Bi2 Se6 Sr3 (#166)
functional: r²SCAN+rVV10
cell volume (hexagonal axes, Z = 3): 982.4 Å³

Ag1 I2 Li4 N1 (#71)
functional: rev-vdW-DF2
cell volume: 344.1 Å³
number of atoms in the cell: 16

B15 Na1 (#74)
functional: RPBE
cell volume (Z = 4): 516.5 Å³

Co2B (I4/mcm)
functional: PBEsol
cell volume: 100.3 Å³
number of formula units Z: 4
volume per atom: 8.361 Å³

As1 B2 N1 (#115)
functional: r²SCAN
cell volume (Z = 1): 38.28 Å³
volume per atom: 9.570 Å³

DyLuCu2O4 (R-3m)
functional: optB86b-vdW
cell volume (hexagonal axes, Z = 3): 360.0 Å³
volume per atom: 15.00 Å³

Ca1 Pb3 (#221)
functional: r²SCAN
cell volume: 118.6 Å³
number of formula units Z: 1

Bi1 Ti1 Zn1 (#139)
functional: r²SCAN+SOC
cell volume (12 atoms): 244.9 Å³